DFT results

When Rb₂KTlI₄ (space group P2/m) is calculated with PET-MAD-S 1.6 (machine-learned potential), the unit-cell volume (Z = 1) is 378.2 Å³.